First-principles data

compound & space group & functional & result \\
\hline
FePt2O6 & P-31m, No. 162 & r2SCAN meta-GGA & mean Bader basin volume (Fe) 8.1 Å³; mean Bader basin volume (Pt) 11.8 Å³; mean Bader basin volume (O) 10.7 Å³ \\
MgIr4Zn8 & I4/mmm & r2SCAN meta-GGA & width of hyperbolic range 0.00 eV; mean interband ε2 from 800 to 2500 nm 10 \\